DFT results

crystal	symmetry	functional	result
LaPdMnGe<sub>2</sub>	No. 119	r2SCAN meta-GGA	unit cell volume (Z = 2) 195.6 Å³
ordered WS<sub>0.25</sub>Se<sub>1.75</sub>	No. 156	PBE+D3(BJ)	unit cell volume (12 atoms) 234.5 Å³
tetragonal TiIr	-	DFT (PBEsol)	unit cell volume 29.18 Å³; number of atoms in the cell 2; volume per atom 14.59 Å³
SbO(BF4)	P21	r²SCAN+rVV10	unit cell volume 207.2 Å³; number of atoms in the cell 14
CoPO	No. 198	WC	unit cell volume (12 atoms) 123.6 Å³
inverse Heusler Fe<sub>2</sub>CoSi	-	PET-OMat (a learned potential that was trained on PBE), at its own relaxed structure and not DFT's	unit cell volume 176.6 Å³; number of atoms in the cell 16
CaAlSiO<sub>4</sub>F	No. 15	r2SCAN meta-GGA	unit cell volume 344.3 Å³; number of atoms in the cell 32; volume per atom 10.76 Å³
NbPb2	P6222	r2SCAN meta-GGA	unit cell volume (9 atoms) 208.4 Å³
Ca<sub>3</sub>MgAu<sub>4</sub>	No. 123	r2SCAN meta-GGA	unit cell volume 175.9 Å³; number of atoms in the cell 8
ordered CuGa<sub>0.5</sub>Al<sub>0.5</sub>S<sub>2</sub>	No. 42	HSE06 hybrid DFT	unit cell volume 598.8 Å³; number of atoms in the cell 32
AuGaTiS<sub>4</sub>	No. 2	r²SCAN+rVV10	unit cell volume 323.7 Å³; number of atoms in the cell 14
GeBiTe<sub>2</sub>Se	No. 5	r²SCAN+D3(BJ)	unit cell volume (20 atoms) 646.5 Å³
Ba<sub>2</sub>Cu	No. 139	MACE-MPA-0 (machine-learned potential)	unit cell volume 248.6 Å³; number of formula units Z 2; volume per atom 41.44 Å³
Hf<sub>2</sub>TiS<sub>4</sub>Se<sub>2</sub>	No. 8	r²SCAN+D3(BJ)	unit cell volume (18 atoms) 398.8 Å³
ScTi<sub>2</sub>N<sub>3</sub>	No. 164	DFT (PBEsol)	unit cell volume 58.86 Å³; number of formula units Z 1
Au<sub>5</sub>NiBi	No. 123	PET-OMat-S (machine-learned potential)	unit cell volume 138.9 Å³; number of atoms in the cell 7; volume per atom 19.84 Å³